With DFT (r2SCAN), we obtain for InAlAsSb (space group Pmm2) a longest Al bond length in the first coordination shell of 2.656 angstrom.